{"compound": "Mn₃CoO₈", "space_group": "P6₃mc", "method": "r2SCAN+U", "effective density of valence states at 300 K [per cm³]": 5.7e+20, "distance to the next valence band of its spin [eV]": 0.00, "distance to the valence top of the other spin [eV]": 0.59}
{"compound": "ordered CaNi₂Sb₁.₅As₀.₅", "space_group": "P4̄m2", "method": "DFT-r2SCAN", "absorption of a small sphere in water (400 to 700 nm) [μm²/μm³]": 24, "absorption of a small sphere in water (700 to 1350 nm) [μm²/μm³]": 7.4}
{"compound": "Bi₂MgSrBa", "space_group": "Cmc2₁", "system": "n-type conduction", "method": "r2SCAN + SOC", "remark": "The undoped crystal's own electrons and holes change the coefficient by 10 μV/K or more up to 10¹⁹ per cm³ at 600 K and up to 10¹⁹ at 900 K, and the second set's often at heavier doping and lower temperature too. Those values hang on the gap, and on giving electrons and holes the same relaxation time. r2SCAN usually makes a gap too narrow. HSE06 gives these bands a gap of 0.32 eV", "highest power factor over relaxation time (300 K) [×10¹⁰ W/(m K² s)]": 3.4, "highest power factor over relaxation time (600 K) [×10¹⁰ W/(m K² s)]": 10, "highest power factor over relaxation time (900 K) [×10¹⁰ W/(m K² s)]": 19}
{"compound": "BiK₂F₈", "space_group": "C2/m", "method": "DFT-r2SCAN", "electrons per atom (filled shells, F 2p)": 5.5, "band centre from the valence band top (filled shells, F 2p) [eV]": -2.25}
{"compound": "RhFeZr₂", "space_group": "P4/mmm", "method": "DFT-r2SCAN", "mean Bader basin volume (Zr) [Å³]": 14.1, "mean Bader basin volume (Fe) [Å³]": 18.1, "mean Bader basin volume (Rh) [Å³]": 21.8}
{"compound": "CuIrCa₂", "space_group": "P4/mmm", "method": "DFT-r2SCAN", "mean Bader charge (Ca) [e]": 1.29, "mean Bader charge (Ir) [e]": -1.64, "mean Bader charge (Cu) [e]": -0.93}
{"compound": "MoSnO2", "space_group": "P3m1", "method": "rev-vdW-DF2", "density of states within about 0.2 eV of the Fermi level [states/eV per atom]": 0.451, "mean Fermi velocity [10⁵ m/s]": 5.560}
{"compound": "Ba₂BO₃Cl", "space_group": "P3̄m1", "method": "DFT-PBEsol", "hole mass (harmonic mean over directions) [m_e]": 1.621, "shear modulus (Hill average) [GPa]": 23.12, "Young's modulus (Hill average) [GPa]": 60.64, "elastic constant C11 [GPa]": 108.7, "elastic constant C12 [GPa]": 44.12, "elastic constant C13 [GPa]": 28.31}
{"compound": "Sn₂Al₃CoZr₃", "space_group": "P31m", "system": "neutral V_Al defect, 27-atom cell", "method": "r2SCAN+rVV10", "density of states within about 0.4 eV of the Fermi level [states/eV per atom]": 0.510, "spin polarisation near the Fermi level [%]": 13.63, "net spin moment of the cell [μB]": 4.007, "largest spin moment on one atom [μB]": 1.083}
{"compound": "BaSrZn2O2Se2", "space_group": "P3m1", "system": "Ba vacancy", "method": "DFT-HSE06", "remark": "further charges may be stable", "transition level above valence band (+4/-2) [eV]": 1.17, "transition level below conduction band (+4/-2) [eV]": 1.96}
{"compound": "β-Li₃N", "space_group": "P6₃/mmc", "method": "DFT-HSE06", "calculated least direct gap [eV]": 3.33, "calculated band gap with spin-orbit coupling [eV]": 2.27, "measured": "Li3N (P6/mmm): band gap = 2.2 eV (300 K)"}
{"compound": "Eu₄As₂O", "space_group": "I4/mmm", "method": "r2SCAN+rVV10", "vibrational free energy (50 K) [meV/atom]": 22, "vibrational free energy (100 K) [meV/atom]": 15, "vibrational free energy (200 K) [meV/atom]": -14, "vibrational free energy (298 K) [meV/atom]": -53, "vibrational free energy (600 K) [meV/atom]": -218, "vibrational free energy (1000 K) [meV/atom]": -497}
{"compound": "OsLa₆NaI₁₂", "space_group": "R3̄", "method": "r2SCAN+rVV10", "mean Bader charge (Na) [e]": 0.86, "mean Bader charge (La) [e]": 1.63, "mean Bader charge (Os) [e]": -2.42, "mean Bader charge (I) [e]": -0.69}
{"compound": "Pm-3m SrHg(110) on Pnma Sn2S3(101)", "method": "r2SCAN+rVV10", "remark": "this method failed a lab check: work of separation", "work of separation [J/m²]": 0.902}
{"compound": "HfCa₂O₄", "space_group": "Pbca", "system": "at 600 K", "method": "DFT-r2SCAN", "median free path (heat carriers) [nm]": 14, "median speed (heat carriers) [km/s]": 2.8, "median lifetime (heat carriers) [ps]": 4.7}
{"compound": "RhScMg", "space_group": "I4mm", "method": "PBEsol+DMFT", "largest lasting moment of a d shell in the paramagnet [μB]": 0.043, "largest instantaneous moment of a d shell [μB]": 1.104, "mass enhancement of the quasiparticles": 1.037}
{"compound": "W₆Sc₂CsSi₆N₁₈", "space_group": "Amm2", "method": "DFT-r2SCAN", "density [g/cm³]": 7.01, "cohesive energy [eV/atom]": 6.31, "states at Fermi level [per eV per atom]": 0.15}
{"compound": "PtFeSi₂", "space_group": "Pmn2₁", "method": "DFT-PBEsol", "bulk modulus [GPa]": 207}
{"compound": "Ba3CeMgS6", "space_group": "R-3c", "method": "r2SCAN+rVV10 shifted to the HSE06 gap", "refractive index at 589 nm (across c)": 2.60, "refractive index at 589 nm (along c)": 2.91}
{"compound": "Ta₂O₉S₂", "space_group": "P2₁/c", "method": "DFT-r2SCAN", "distance to the next valence band [eV]": 0.00}
{"compound": "Co₂Tb₃Ge₃", "space_group": "Cmcm", "method": "DFT-r2SCAN", "shear modulus [GPa]": 64, "Young's modulus [GPa]": 158}
{"compound": "RhCa₂SrBa", "space_group": "P4/mmm", "method": "DFT-r2SCAN", "states at the Fermi level per eV per atom of its element (Ba 5d)": 0.74, "states at the Fermi level per eV per atom of its element (Sr 4d)": 0.72, "states at the Fermi level per eV per atom of its element (Ca 3d)": 0.32, "states at the Fermi level per eV per atom of its element (Rh 4d)": 0.21}
{"compound": "kalsilite-type FeKSiO₄", "method": "r2SCAN+U", "density [g/cm³]": 2.89}
{"compound": "Hf₄C₃S", "space_group": "P6₃/mmc", "system": "neutral C_S defect, 48-atom cell, from the pure elements", "method": "DFT-PBEsol", "formation energy [eV]": 2.68}